Computed values

With r²SCAN, we obtain for tetragonal LaPdCuAs2 (I-4m2) an absorptive part ε_2 of the interband dielectric function averaged from 800 to 2500 nm of 30.
Calculations on orthorhombic Ca3Ir2Si3 (Cmcm) with r²SCAN yield an absorptive part ε_2 of the interband dielectric function averaged from 800 to 2500 nm of 31.
With r²SCAN, we obtain for Ti2AgGa3 (Imm2) an absorptive part ε_2 of the interband dielectric function averaged from 800 to 2500 nm of 36.
Calculations on tetragonal Ni4Pd5Cu (P4/mmm) with r²SCAN yield an absorptive part ε_2 of the interband dielectric function averaged from 800 to 2500 nm of 39.
Calculations on rhombohedral RuPt2Au (R-3m) with r²SCAN yield an absorptive part ε_2 of the interband dielectric function averaged from 800 to 2500 nm of 79.
Calculations on hexagonal Mg2Cu3P (P6_3/mmc) with r²SCAN yield an absorptive part ε_2 of the interband dielectric function averaged from 800 to 2500 nm of 37.
With r²SCAN, we obtain for tetragonal CaZrTaIr2 (I-4m2) an absorptive part ε_2 of the interband dielectric function averaged from 800 to 2500 nm of 26.
Calculations on monoclinic Ca3Cu7Si4 (C2/m) with r²SCAN yield an absorptive part ε_2 of the interband dielectric function averaged from 800 to 2500 nm of 24.
With r²SCAN, we obtain for Ba6Ag5Au (Cmmm) an absorptive part ε_2 of the interband dielectric function averaged from 800 to 2500 nm of 3.8.
With r²SCAN, we obtain for tetragonal Y2Ir5InB2 (P4/mbm) an absorptive part ε_2 of the interband dielectric function averaged from 800 to 2500 nm of 26.
With r²SCAN, we obtain for Ca4AgInN2 (Amm2) an absorptive part ε_2 of the interband dielectric function averaged from 800 to 2500 nm of 16.
With r²SCAN, we obtain for Mg2RhZn3 (R-3m) an absorptive part ε_2 of the interband dielectric function averaged from 800 to 2500 nm of 31.
Calculations on hexagonal LaNiSn (P-62m) with r²SCAN yield an absorptive part ε_2 of the interband dielectric function averaged from 800 to 2500 nm of 33.
With r²SCAN, we obtain for tetragonal Ir2NbGa (I4/mmm) an absorptive part ε_2 of the interband dielectric function averaged from 800 to 2500 nm of 28.
With r²SCAN, we obtain for Mn2NiZn (P4mm) an absorptive part ε_2 of the interband dielectric function averaged from 800 to 2500 nm of 26.
With r²SCAN, we obtain for orthorhombic TaMoRhPt (Pmmm) an absorptive part ε_2 of the interband dielectric function averaged from 800 to 2500 nm of 32.
Calculations on tetragonal TaNiIrGa (I-4m2) with r²SCAN yield an absorptive part ε_2 of the interband dielectric function averaged from 800 to 2500 nm of 21.
Calculations on Nb2RhSe6 (C2/m) with r²SCAN+rVV10 yield an absorptive part ε_2 of the interband dielectric function averaged from 800 to 2500 nm of 8.8.
Calculations on Y6GaSi2 (Immm) with r²SCAN yield an absorptive part ε_2 of the interband dielectric function averaged from 800 to 2500 nm of 27.
Calculations on monoclinic La4BiTeSe2 (P2/m) with r²SCAN+rVV10 yield an absorptive part ε_2 of the interband dielectric function averaged from 800 to 2500 nm of 17.
Calculations on tetragonal La2ScIr4Ge3 (P-4m2) with r²SCAN yield an absorptive part ε_2 of the interband dielectric function averaged from 800 to 2500 nm of 25.
Calculations on trigonal Sc6C2S (P-31m) with r²SCAN yield an absorptive part ε_2 of the interband dielectric function averaged from 800 to 2500 nm of 22.
With r²SCAN, we obtain for monoclinic V8C3N2 (C2/m) an absorptive part ε_2 of the interband dielectric function averaged from 800 to 2500 nm of 41.
With r²SCAN, we obtain for tetragonal BaAu2Ge2 (I4/mmm) an absorptive part ε_2 of the interband dielectric function averaged from 800 to 2500 nm of 15.